DFT results

crystal, symmetry, case, functional, remark, result
B1 cadmium(II) selenide, -, conduction electrons, r2SCAN + SOC, "The undoped crystal's own electrons and holes change the coefficient by 10 μV/K or more up to 10¹⁹ per cm³ at 300 K, up to 10²⁰ at 600 K and up to 10²⁰ at 900 K, and the second set's often at heavier doping and lower temperature too. Those values, of which some even have their sign reversed, hang on the overlap, and on giving electrons and holes the same relaxation time. r2SCAN can close a real gap. HSE06 gives these bands a gap of 0.27 eV", maximum power factor divided by relaxation time at 300 K 4.4 ×10¹⁰ W/(m K² s); maximum power factor divided by relaxation time at 600 K 12 ×10¹⁰ W/(m K² s); maximum power factor divided by relaxation time at 900 K 23 ×10¹⁰ W/(m K² s)
rhombohedral Bi2Se2S, R-3m, hole-type charge carriers, r2SCAN + SOC, "The undoped crystal's own electrons and holes change the coefficient by 10 μV/K or more up to 10¹⁸ per cm³ at 300 K, up to 10¹⁹ at 600 K and up to 10²⁰ at 900 K, and the second set's often at heavier doping and lower temperature too. Those values, of which some even have their sign reversed, hang on the gap, and on giving electrons and holes the same relaxation time. r2SCAN usually makes a gap too narrow. HSE06 gives these bands a gap of 0.13 eV", maximum power factor divided by relaxation time at 300 K 17 ×10¹⁰ W/(m K² s); maximum power factor divided by relaxation time at 600 K 38 ×10¹⁰ W/(m K² s)